TiAu2 (#139) / r2SCAN / formation energy -0.48 eV per atom
Ba2BiTaO6 (C2/m) / r2SCAN / formation energy -2.77 eV per atom
Ba5Nb2O10 (Cmc21) / r2SCAN / formation energy -3.09 eV per atom
MgFeRu (#74) / r2SCAN / formation energy 0.06 eV per atom
MnCu4Zn (P4/mmm) / r2SCAN / formation energy -0.04 eV per atom
Cs2HfClBr5 (#107) / r2SCAN / formation energy -2.10 eV per atom
orthorhombic CdP2 / r2SCAN / formation energy -0.20 eV per atom
ScSb3Se4TeS (#6) / MACE-MPA-0+D3(BJ) (machine-learned potential) / formation energy -0.60 eV per atom
K2InMoF6 (#59) / r²SCAN+U / formation energy -2.69 eV per atom
Li2Tl2NpSe4 (#12) / r²SCAN+rVV10 / formation energy -1.17 eV per atom
Rb2SrP2O6 (#12) / r2SCAN / formation energy -2.63 eV per atom
Cu2V2O7 (#14) / r²SCAN+U / formation energy -1.77 eV per atom